Computed values

GGA-PBEsol run on Pb3HgTe4 [No. 215] finished: ΔHf = -0.07 eV atom⁻¹
GGA-PBEsol run on Ba2SrRuO6 [No. 87], (001) in-plane biaxial strain of -1% (remark: not the ground state) finished: volume per atom = 15.0 Å³ per atom
Boltzmann equation in r²SCAN+rVV10, with Mg's mass set to 60 run on pyrite-type MgTe2 [Pa-3], temperature: 300, mass of: Mg, mass: 60.0 finished: average lattice thermal conductivity at 300 K (BTE, r2SCAN) with the atomic mass of one element changed = 2.79 W/m·K, lattice thermal conductivity along the most conductive direction at 300 K (BTE, r2SCAN, atomic mass of one element changed) = 2.79 W/m·K, lattice thermal conductivity along the least conductive direction at 300 K (BTE, r2SCAN, one element's atomic mass modified) = 2.79 W/m·K, ratio of maximum to minimum directional lattice thermal conductivity at 300 K from the Boltzmann transport equation with r2SCAN and an altered atomic mass for one element = 1.00, isotopically pure average lattice thermal conductivity at 300 K (r2SCAN, BTE, one element's mass changed) = 2.84 W/m·K, r²SCAN BTE mode-averaged phonon linewidth normalized by frequency at 300 K with mass substitution on one element = 1.87 %
r²SCAN+rVV10 shifted to the HSE06 gap run on RbTlSe5 [No. 8] finished: calculated absorption onset relative to the band gap = 0.23 eV, direct absorption onset at α = 10 μm⁻¹ = 1.77 eV, absorption coefficient at 589 nm from direct transitions = 19 per μm, theoretical maximum power conversion efficiency of a 0.5 μm thick solar cell from direct absorption = 25.9 %
r²SCAN+rVV10 run on Cs3Ca2NpSe6 [No. 12] finished: volume per atom = 32.6 Å³ per atom
r²SCAN run on MgB2S4O16 [No. 15] finished: C11 = 99.2 GPa, C12 = 21.1 GPa, C13 = 18.6 GPa, C22 = 58.9 GPa, C23 = 19.9 GPa, C33 = 55.2 GPa
r²SCAN run on Y2NiAlSi [No. 44] finished: ħω_p = 3.38 eV, root-mean-square Fermi velocity = 3.88 ×10⁵ m/s, electrical resistivity times electron MFP = 19.2 ×10⁻¹⁶ Ω m², ωp,min = 2.06 eV, maximum Drude plasma frequency = 4.23 eV, ρλ product along the best axis = 14.7 ×10⁻¹⁶ Ω m²
a learned potential run on SiAlOxNy glass (Si:Al = 56:44, O:N = 61:39) finished: density ρ = 2.782 g cm⁻³, atomic density = 82.978 atoms/nm³, average cation coordination = 4.120
r²SCAN run on Zr4Ir [I4/m] finished: orbital-resolved DOS at EF for Zr 4d (eV⁻¹ per Zr atom) = 0.99, orbital-resolved DOS at EF for Ir 5d (eV⁻¹ per Ir atom) = 0.34
r²SCAN run on CaAu2Al4Si [No. 129] finished: imaginary part of the dielectric constant due to interband transitions at 3 eV = 19, imaginary part of the dielectric constant due to interband transitions at 5 eV = 6.5
r²SCAN+rVV10 run on CsRbZnBr4 [P21/m] finished: effective hole mass parallel to b = 0.42 m_e, effective hole mass along a direction 10° from the a axis = 6.6 m_e, m* of holes at 10° from the normal to (001) = 11 m_e
r²SCAN+U+rVV10 run on Fe2HCl6 [No. 2] finished: calculated bandgap = 1.61 eV
r²SCAN run on NbPt2Al3 [P4/mmm] finished: volume per atom = 15.1 Å³ per atom
r²SCAN run on MgCoGa5 [No. 123] finished: bulk resistivity times mean free path along the axis where the product is largest = 13.0 ×10⁻¹⁶ Ω m²
r²SCAN+rVV10 run on Rb2BaHg2Se4 [No. 12] finished: CBM effective mass = 0.23 m_e
r²SCAN run on Ba3Ag [No. 123] finished: C11 = 30.3 GPa, C12 = 4.4 GPa, C13 = 6.9 GPa, C33 = 24.5 GPa, C44 = 7.5 GPa, C66 = 4.6 GPa
r²SCAN run on γ′-TiCo3 finished: Raman scattering efficiency S of the strongest mode = 0 ×10⁻⁹ per cm per sr, Raman efficiency summed over all modes = 0 ×10⁻⁹ per cm per sr
r²SCAN run on Mn3Ni7Ge2 [No. 139] finished: modulus of rigidity (G) = 75.3 GPa, elastic modulus (E) = 198 GPa, Poisson's ratio ν = 0.31, density ρ = 8.46 g cm⁻³, bulk modulus = 174 GPa, universal anisotropy factor AU = 1.3
HSE run on NiCu3 [No. 221], constrained to the NiPt3 lattice finished: calculated bandgap = 0.00 eV; vs expt.: unstrained Cu0.75Ni0.25 (alloy, Fm-3m): band gap 0 eV (metallic, no gap)
r²SCAN+rVV10 run on C2H6AlCl3Se [Pbcm] finished: density-of-states mass of conduction electrons = 1.9 m_e, conduction-band effective DOS at 300 K = 6.7e+19 per cm³, spacing of the two lowest CBs = 0.00 eV, hole effective mass mh* = 2.6 m_e, valence-band density-of-states effective mass = 3.7 m_e, effective valence band density of states (300 K) = 1.8e+20 per cm³
r²SCAN with HSE06 band edges run on Ag3Sb on InP(001) (remark: this method failed its lab check) finished: electron barrier height = 0.37 eV, hole barrier height = 0.96 eV
r²SCAN run on Cu13Au2 [No. 2] finished: bulk resistivity times mean free path along the axis where the product is largest = 10.1 ×10⁻¹⁶ Ω m²
r²SCAN+rVV10 run on MgMnSi [No. 129] finished: total magnetic moment per atom = 0.78 μB per atom
HSE run on Ti4BO [P2/m] (remark: without LO-TO splitting) finished: maximum zone-center phonon frequency (no LO-TO splitting) = 697 cm-1